r2SCAN+U run on Pb2CoWO6 [C2/m] finished: elastic stiffness constant C11 = 242 GPa, elastic stiffness constant C12 = 112 GPa, elastic stiffness constant C13 = 115 GPa, elastic stiffness constant C22 = 224 GPa, elastic stiffness constant C23 = 98.9 GPa, elastic stiffness constant C33 = 229 GPa
DFT (r2SCAN) run on ordered Ba₀.₅Ca₀.₅TcO₄ [P3̄m1, No. 164] finished: net spin moment = 0.00 μ_B/atom
DFT (r2SCAN) run on BaNiIn4 [Pmma] finished: unscreened free-carrier plasma energy ħω_p = 3.78 eV, smallest principal value of unscreened ħω_p = 3.44 eV, lowest plasmon energy = 10.96 eV, −ε1/ε2 at 633 nm = 0.26, percentage of solar radiation absorbed by an opaque slab = 38 %, daylight transmission at 10 nm thickness = 21 %
DFT (r2SCAN) run on Ba5Rh2Ag [I4/mcm] finished: average net Bader charge per Ba atom = 0.93 e, average net Bader charge per Rh atom = -1.63 e, average net Bader charge per Ag atom = -1.39 e